Computed values

According to r²SCAN+rVV10, BaTi4Te8 [R-3m, no. 166] has a states at the Fermi level per eV per atom of its element (Ba 5d) of 0.069, a states at the Fermi level per eV per atom of its element (Ti 3d) of 1.47, a states at the Fermi level per eV per atom of its element (Te 5s) of 0.006 and a states at the Fermi level per eV per atom of its element (Te 5p) of 0.13.

At the r²SCAN (on a learned potential's structures, which DFT didn't relax again where its forces were small, with any size correction from that potential's own relaxations) level, powellite (CaMoO4) (ion: Cu, by: interstitial, directions: 1) shows a migration barrier for interstitial Cu along the easiest path of 1.12 eV.

At the r²SCAN+rVV10 level, GaSn2Bi(112) surface [I-42d, no. 122] shows a surface energy of 0.56 J/m².

At the r2SCAN level, Sr2ZnSn2 [C2/m, no. 12] shows a unscreened plasma energy of free electrons of 1.35 eV, a least unscreened plasma energy over polarisations of 1.05 eV, a lowest plasmon of 11.46 eV, a sunlight absorbed by an opaque piece of 50 %, a daylight through a 10 nm film of 18 % and a width of hyperbolic range of 0.00 eV.

According to r2SCAN, ZnPd2Cu [Fm-3m, no. 225] (+1.6% biaxial strain in the (110) plane, other dimensions held) has a mean distance to the nearest neighbour of 2.612 Å, a shortest distance from Cu to its first shell of neighbours of 2.613 Å and a longest distance from Cu to its first shell of neighbours of 2.639 Å.

According to r2SCAN, CaY8 [I4/mmm, no. 139] has a resistivity times mean free path along worst axis of 53.0 ×10⁻¹⁶ Ω m².

According to r2SCAN, AgHfVO5 [C2/c, no. 15] (remark: has imaginary modes; without LO-TO splitting) has a highest zone-center phonon of 926 cm⁻¹.

At the HSE06+SOC level, conduction electrons in CuAu-I InAlAs2 shows a Seebeck coefficient at 600 K (doping 1e+18 per cm³) of -294 μV/K, a Seebeck coefficient at 600 K (doping 1e+19 per cm³) of -127 μV/K and a Seebeck coefficient at 600 K (doping 1e+20 per cm³) of -90 μV/K.

At the r2SCAN level, Ag2GeS2Te [Cmc21] (+3% shear strain between [010] and [001]) shows a lowest optical phonon at the zone centre (negative if imaginary) of 24.66 cm⁻¹.

At the r2SCAN level, ScHfPd2 [P4/mmm] shows a shear modulus of 35.2 GPa, a Young's modulus of 97.5 GPa, a Poisson ratio of 0.38, a density of 10 g/cm³, a hydrostatic bulk modulus of 141 GPa and a universal anisotropy index of 0.46.

According to HSE06, MgB2SeS3 [Cm] (+2.25% biaxial strain in the (100) plane) has a longest distance from Mg to its first shell of neighbours of 2.658 Å and a strain normal to the (100) plane of -0.766 %.

At the HSE06+SOC level, hole carriers in K2PtAs2 [Cmcm, no. 63] shows a highest power factor over relaxation time (300 K) of 29 ×10¹⁰ W/(m K² s), a highest power factor over relaxation time (600 K) of 44 ×10¹⁰ W/(m K² s) and a highest power factor over relaxation time (900 K) of 51 ×10¹⁰ W/(m K² s).

According to r²SCAN with HSE06 band edges, interstitial Al in monoclinic HfO2 [P21/c] (remark: further charges may be stable) has a zero phonon line (hole capture at charge +1) of 4.19 eV, a relaxation energy (hole capture at charge +1) of 1.53 eV, an emission peak if radiative (hole capture at charge +1) of 2.66 eV and an emission width at 300 K (hole capture at charge +1) of 0.77 eV.

At the r²SCAN+rVV10 level, SrGd2O4(001) deposited on ScAlN2(010) [wurtzite (10-10)] shows a work of separation of 2.23 J/m², a shortest distance across of 2.07 Å and an interface dipole of -0.0664 eV.

According to r2SCAN, CuScS2 [P2/m] has an energy above hull of 0.0 meV/atom, a cohesive energy of 4.95 eV/atom and a density of 3.95 g/cm³.

According to PBEsol, Ta2Pd [Fmmm, no. 69] has a phonon-limited resistivity at 300 K of 17.6 μΩ cm.

At the r2SCAN level, a dilute P impurity in Sr3Al2Ge2 [Immm, no. 71] (remark: it replaces Ge) shows a heat of solution at saturation of 0.62 eV and a change of volume of -10.1 Å³ per solute atom.

According to r²SCAN+U, MgMn2Sb4O12 [P1, no. 1] has an energy above hull of 130 meV/atom, a density of 5.41 g/cm³ and a formation energy with spin-orbit coupling of -1.780 eV/atom.

According to r2SCAN, HfPdAg [I4mm] has a states at the Fermi level per eV per atom of its element (Hf 5d) of 0.57, a states at the Fermi level per eV per atom of its element (Pd 4d) of 0.11 and a states at the Fermi level per eV per atom of its element (Ag 4d) of 0.027.

At the GLLB-SC level, 3C-SiC shows a hole mass (harmonic mean over directions) of 0.509 m_e. Measurements on it find a hole mass of 0.45 m_e (3C).

At the r²SCAN+rVV10 level, InSb(110) deposited on AlInAs2(112) [zincblende (110)] shows a work of separation of 0.658 J/m², a shortest distance across of 2.66 Å and an interface dipole of -0.234 eV.

At the PBEsol level, CsUAgS3 [Cmcm] shows a density of states within about 0.4 eV of the Fermi level of 0.977 states/eV per atom, a spin polarisation near the Fermi level of 98.40 % and a largest spin moment on one atom of 1.828 μB.

According to r2SCAN, Ag6InO8(NO3) [Fmm2, no. 42] has a mean Bader charge (Ag) of 1.07 e, a mean Bader charge (In) of 1.96 e, a mean Bader charge (N) of 0.87 e and a mean Bader charge (O) of -0.84 e.

At the r2SCAN level, CuB2S4O16 [P-1, no. 2] (at 300 K) shows a frequency below which heat is carried in 100 nm grains (50%) of 66 cm-1.